DFT results

Calculations on Hf2(O2)F6 (space group #65) with r2SCAN+rVV10 yield a magnetic moment of 0.00 μB per atom. With r2SCAN+rVV10, we obtain for A15 Nb3Au(111) on top of tetragonal TiAl(101) a work of separation of 3.62 J/m², a shortest distance across of 2.39 Å and a contact potential of -0.42 eV. With r²SCAN, we obtain for LaAlZrO5 (space group #2) a calculated least direct gap of 5.15 eV. With r²SCAN, we obtain for Ag6V2O5(AsO4)2 (space group #15) an elastic constant (C11) of 124 GPa, an elastic constant (C12) of 63.9 GPa, an elastic constant (C13) of 75.8 GPa, an elastic constant (C22) of 84.3 GPa, an elastic constant (C23) of 68.2 GPa and an elastic constant (C33) of 141 GPa. With r2SCAN+rVV10, we obtain for CsTl2HCl4 (space group Fmm2) an electron mass (along c) of 0.23 m_e, an electron mass (along a) of 0.34 m_e and an electron mass (along b) of 8.2 m_e. Calculations on Zr2IrPd3Si4 (space group P-4m2) with PET-OMat-S (machine-learned potential) yield an elastic constant C44 of 36.90 GPa, a Poisson's ratio (Hill average) of 0.364, a longitudinal speed of sound in a polycrystal of 5.290 km/s, a transverse speed of sound in a polycrystal of 2.443 km/s and an elastic Debye temperature of 324.6 K. Calculations on SrPtGa3 (space group #107) with r²SCAN yield an interband ε2 (0.5 eV) of 40, an interband ε2 (0.75 eV) of 32, an interband ε2 (1 eV) of 28, an interband ε2 (1.25 eV) of 42, an interband ε2 (1.5 eV) of 35 and an interband ε2 (2 eV) of 17. With BLYP, we obtain for the (001) surface of Ag3Te2 (space group P-421m) (5.1 Å film) a work function of 4.77 eV. With GGA-PBEsol, we obtain for Pd3CoPtNi5 (space group #6) (-1.5% biaxial strain in the (001) plane) a lattice constant a of 6.244 Å, a lattice constant b of 2.589 Å, a lattice constant c of 7.689 Å, a density of 11.94 g/cm³, a mean distance to the nearest neighbour of 2.500 Å and a shortest distance from Ni to its first shell of neighbours of 2.460 Å. Calculations on MgAg8Al2 (space group #12) with r²SCAN yield a quadrupole coupling size (Al) of 2.09 MHz and a highest NQR line (Al) of 0.622 MHz. With r²SCAN, we obtain for SrIr6SiSb3 (space group #187) a mean Bader charge (Sr) of 1.36 e, a mean Bader charge (Ir) of -0.70 e, a mean Bader charge (Si) of 1.50 e and a mean Bader charge (Sb) of 0.44 e. Calculations on Sr2AgAuO4 (space group #12) with HSE yield a volume of 15.7 Å³ per atom. Calculations on Fe2Ni7Zn2 (space group #2) with HSE yield a calculated band gap of 0.00 eV. Calculations on CuGaTeSe (space group #9) with r2SCAN+rVV10 yield a highest mode slope of 5.9 cm-1/GPa, a highest mode Gruneisen parameter of 1.61, a least Gruneisen parameter of modes from 50 cm-1 of -1.2 and a bulk modulus of 65 GPa. Calculations on Cr2SnTe4 (space group #227) with r2SCAN+rVV10 yield a states at Fermi level with spin-orbit coupling of 0.58 per eV per atom. Calculations on p-type conduction in AlNbO4 (space group #60) with HSE06 with spin–orbit coupling yield a Seebeck coefficient at 600 K (doping 1e+18 per cm³) of 738 μV/K, a Seebeck coefficient at 600 K (doping 1e+19 per cm³) of 540 μV/K, a Seebeck coefficient at 600 K (doping 1e+20 per cm³) of 344 μV/K and a Seebeck coefficient at 600 K (doping 1e+21 per cm³) of 165 μV/K. With HSE, we obtain for a gold monovacancy in AuAsO4 (space group #15) (remark: further charges may be stable) a transition level above valence band (+1/-1) of 1.98 eV, a transition level below conduction band (+1/-1) of 1.73 eV, a transition level above valence band (-1/-2) of 3.22 eV, a transition level below conduction band (-1/-2) of 0.50 eV, a transition level above valence band (-2/-3) of 3.60 eV and a transition level below conduction band (-2/-3) of 0.11 eV. With r2SCAN+rVV10, we obtain for LiGeN (space group P63mc) a nearest neighbours (Ge–N) of 1.98 Å and a nearest neighbours (Li–N) of 2.16 Å. With r²SCAN, we obtain for Ba8SrMg2 (space group #12) a magnetic moment of 0.10 μB per atom. With r²SCAN, we obtain for In3GaAsSb3 (space group R3m) a lowest optical phonon at the zone centre (negative if imaginary) of 30.61 cm⁻¹, a mean lattice thermal conductivity at 300 K of 12.14 W/(m K), a lattice thermal conductivity across the c axis at 300 K of 12.68 W/(m K) and a mean lattice thermal conductivity at 300 K with a single isotope of each element of 12.22 W/(m K). Calculations on Cu6NbWTe8 (space group #115) with r2SCAN+rVV10 yield a magnetic moment of 0.06 μB per atom. Calculations on BaSr2La2YTe6 (space group #115) with r2SCAN+rVV10 yield a shear modulus of 26 GPa and a Young's modulus of 65 GPa. Calculations on Ti2WNi (space group #123) with HSE yield a density of states within about 0.2 eV of the Fermi level of 0.620 states/eV per atom and a mean Fermi velocity of 4.741 10⁵ m/s. With r²SCAN, we obtain for Nd3ReO7 (space group #63) a hole mass (along c) of 1.6 m_e, a hole mass (along a) of 7.5 m_e and a hole mass (along b) of 10 m_e. With r2SCAN+rVV10, we obtain for Y5Sb3 (space group P63/mcm) a shear modulus of 43 GPa and a Young's modulus of 108 GPa. Calculations on PbBr2 (space group Fm-3m) with GGA-PBEsol yield a lowest optical phonon at the zone centre (negative if imaginary) of 56.84 cm⁻¹. With r2SCAN with HSE06 band edges, we obtain for a rubidium monovacancy in RbBaScSi3O9 (space group #14) (remark: further charges may be stable) a unpaired electrons (charge 0) of 1 and a unpaired electrons (charge -1) of 0.00. With LDA, we obtain for Cd2GeSe4 (space group #1) (remark: doubtful: it includes the strain energy of another functional's geometry) an energy relative to the I-42m order of 53.52 meV/atom. Calculations on Ga2Te5 (space group #87) with r²SCAN (remark: doubtful) yield a hole mass (harmonic mean over directions) of 0.470 m_e. With r2SCAN with spin–orbit coupling, we obtain for p-type conduction in LaGaOSe2 (space group #29) a Seebeck coefficient at 900 K (doping 1e+18 per cm³) of 639 μV/K, a Seebeck coefficient at 900 K (doping 1e+19 per cm³) of 442 μV/K, a Seebeck coefficient at 900 K (doping 1e+20 per cm³) of 256 μV/K and a Seebeck coefficient at 900 K (doping 1e+21 per cm³) of 120 μV/K. Calculations on Y2Rh2Si (space group #15) with r²SCAN yield an elastic constant (C44) of 25.6 GPa, an elastic constant (C55) of 42.4 GPa, an elastic constant (C66) of 52.6 GPa, an elastic constant (C15) of -20.6 GPa, an elastic constant (C25) of 15.0 GPa and an elastic constant (C35) of -4.2 GPa. With r2SCAN with spin–orbit coupling, we obtain for p-type conduction in anticotunnite Li2O a Seebeck coefficient at 600 K (doping 1e+18 per cm³) of 792 μV/K, a Seebeck coefficient at 600 K (doping 1e+19 per cm³) of 594 μV/K, a Seebeck coefficient at 600 K (doping 1e+20 per cm³) of 397 μV/K and a Seebeck coefficient at 600 K (doping 1e+21 per cm³) of 211 μV/K.